Simulation summary

[DD-RSH-CAM] BaSr2AlO4F (I4/mcm), O vacancy (remark: further charges may be stable): ε(-/2-) − Ev = 7.56 eV, Ec − ε(-/2-) = 0.31 eV
[HSE06 hybrid DFT] orthorhombic Na(H2)(SH) (Pmc2_1): calculated E_gap = 4.43 eV
[HSE06 hybrid DFT] C6H28As4N2O20Zn4 (P-1): calculated smallest direct gap = 5.43 eV, calculated fundamental gap including spin–orbit effects = 5.35 eV
[r2SCAN meta-GGA] TlCoTiS3 (P21/m): electron mass parallel to the b-axis = 0.83 m_e, conduction-band effective mass at 20° from the normal to the (001) plane = 2.8 m_e, electron effective mass at 20° from the a axis = 25 m_e